DFT results

Formula	Case	Functional	Remark	Result
amorphous TiO2	O-site vacancy, mean over sites, Fermi level at the valence band's top, against O2 molecules	DFT (r2SCAN)	the same calculation in HSE06 failed its lab check; a learned potential made the glass	defect formation energy E_f in the +2 charge state -1.63 eV; defect formation energy E_f in the 0 charge state 4.07 eV
amorphous Ta2O5	Br-for-O substitution, mean over sites, Fermi level at the valence band's top, against solid Br2 and O2 molecules	DFT (r2SCAN)	the same calculation in HSE06 failed its lab check; a learned potential made the glass	defect formation energy E_f in the +1 charge state 0.85 eV; defect formation energy E_f in the 0 charge state 4.71 eV; defect formation energy E_f in the -1 charge state 8.29 eV